Calculations on a random alloy of Fe0.75Zr0.25Pt3 (Pm-3m) with DFT (r2SCAN) yield an alloy mixing energy E_mix of 5.9 meV per atom, a regular-solution coefficient of the mixing energy of 0.126 eV per shared site, a density ρ of 17.89 g/cc and a relative volume deviation from Vegard's law of 0.3 %.
Calculations on a random alloy of Zn0.743Pb0.257Se (F-43m) with DFT (r2SCAN) (remark: The cell didn't keep the structure that is given, since its atoms moved up to 1.6 Å from their sites and it was strained by 9%, so its values are those of a distorted form) yield an alloy mixing energy E_mix of 34.3 meV per atom, a regular-solution coefficient of the mixing energy of 0.359 eV per shared site, a density ρ of 5.86 g/cc and a relative volume deviation from Vegard's law of -2.2 %.
Calculations on a random mixed crystal of Ca0.75Tm0.25Ni2Ge2 (No. 139) with DFT (r2SCAN) yield an alloy mixing energy E_mix of 3.0 meV per atom, a regular-solution coefficient of the mixing energy of 0.081 eV per shared site, a density ρ of 6.90 g/cc and a relative volume deviation from Vegard's law of -0.1 %.
Calculations on a random mixed crystal of CuAl0.375Ga0.625Se2 (No. 122) with DFT (r2SCAN) yield an alloy mixing energy E_mix of 0.7 meV per atom, a regular-solution coefficient of the mixing energy of 0.011 eV per shared site, a density ρ of 5.25 g/cc and a relative volume deviation from Vegard's law of 0.0 %.